First-principles data

C13H10BrN3O3 (P-1, No. 2) by r2SCAN + SOC => electronic band gap at the r2SCAN+SOC level 2.88 eV
NH4V(HPO3)2 (Cmc2_1, No. 36) by r2SCAN+U+rVV10 and HSE06 => single-crystal elastic constant C11 196 GPa, single-crystal elastic constant C12 60.0 GPa, single-crystal elastic constant C13 28.6 GPa, single-crystal elastic constant C22 160 GPa, single-crystal elastic constant C23 28.6 GPa, single-crystal elastic constant C33 45.0 GPa
AgCuZnSnSe4 (I-4, No. 82), Sr substituting for Ag by HSE => ε(+/0) − Ev 0.79 eV, donor ionization energy (+/0) 0.00 eV
intermetallic Y3TiFe8 (R3m, No. 160) by r2SCAN + SOC => μ_orb of Ti (spins ∥ c) -0.022 Bohr magnetons, Ti orbital moment for magnetization along the a axis -0.022 Bohr magnetons
lanthanum scandium germanide LaScGe2 (Amm2, No. 38) by MACE-MPA-0 (machine-learned potential) => lowest q = 0 optical phonon frequency ν_opt (minus sign if imaginary) 87.94 cm^-1
Ag2Al2Te3S (C2) by r2SCAN+rVV10 (remark: without LO-TO splitting) => highest phonon wavenumber at q = 0 (without LO–TO splitting) 405 cm^-1
LiSr2O6I (R-3) by GGA-PBEsol => G_VRH 18.84 GPa, modulus of elasticity (Hill average) 52.69 GPa, elastic stiffness constant C11 120.5 GPa, elastic stiffness constant C12 82.34 GPa, elastic stiffness constant C13 48.58 GPa
YIrSbO (P4/nmm, No. 129) by r²SCAN => principal EFG component Vzz at the O site 0.07 ×10²¹ V/m², electric field gradient asymmetry η at the oxygen nucleus 0.00